Computed values

According to DFT (r2SCAN), Li3SiB2C2 (#156) has a magnetic moment of 0.00 μB/atom.
According to r²SCAN+rVV10, NaOH·3H2O (Cm) has a density of 1.72 g cm⁻³, a formation energy with respect to competing phases of 41 meV per atom and a cohesive energy (E_coh) of 3.56 eV/atom.
At the DFT (r2SCAN) level, Tb3Os (#62) shows a density of 10.39 g cm⁻³, a formation energy with respect to competing phases of -21 meV per atom and a density of states at the Fermi energy of 0.64 per eV per atom.
According to TASK, cubic CsGeBr3 has a direction-averaged hole mass m_h (harmonic mean) of 0.074 mₑ.
According to DFT (LDA), HfIr3 (#221) (+2.4% biaxial strain in the (001) plane) has a density of states N(E) averaged over approximately E_F ± 0.2 eV of 0.667 states/eV per atom, a mean Fermi velocity ⟨v_F⟩ of 5.288 10⁵ m/s, a polarization-averaged intraband plasma energy of 6.236 eV, an intraband plasma frequency ω_p (E ∥ ab) of 6.134 eV, a Drude ħω_p (c-axis component) of 6.435 eV and a ρ_0λ averaged over transport directions of 7.782 10⁻¹⁶ Ω m².
At the PBEsol+D3(BJ) level, F substituting for O (site 1 of 2) in Mg2SiO4 (P-3m1) (1 in 24) (remark: doubtful: it includes the strain energy of another functional's geometry) shows a substitution energy of 3.03 eV.
According to DFT (LDA), NiClBr (#160) has a calculated energy band gap of 0.33 eV.
At the hybrid DFT (HSE06) level, K4BaO3 (#119) shows a magnetic moment of 0.00 μB/atom.
At the hybrid DFT (HSE06) level, TiNF (Imma) shows a calculated energy band gap of 2.35 eV.
According to DFT (PBEsol), L12 AuCu3 (#221) (at 12 GPa) (remark: without LO-TO splitting) has an ω_max(Γ) of 261 cm^-1.
According to r²SCAN+rVV10, AgScSe2 (#19) has an E_form of -1.26 eV/atom.
At the hybrid DFT (HSE06) level, Dion–Jacobson layered perovskite CsLaNb2O7 shows an E_form of -2.94 eV/atom.